Simulation summary

1. strontium metaphosphate (SrP$_2$O$_6$) (C2), compare: structure: PBE against the same structure energy in PBE above the lower structure in its try's report 39 meV per atom